{"formula": "Ta2TiC2", "sg": "R-3m", "case": "dilute Cu solute", "xc": "r²SCAN", "solution energy of Cu relative to its pure element [eV]": 2.89, "Cu solution enthalpy at saturation [eV]": 2.89, "change in crystal volume on incorporating a single copper impurity [Å3]": -2.9, "heat of solution at saturation minus that from the element [eV]": 0.00}
{"formula": "TiN", "case": "dilute Cu solute", "xc": "LDA", "solution energy of Cu relative to its pure element [eV]": 1.81, "Cu solution enthalpy at saturation [eV]": 1.81, "change in crystal volume on incorporating a single copper impurity [Å3]": 0.3, "heat of solution at saturation minus that from the element [eV]": 0.00}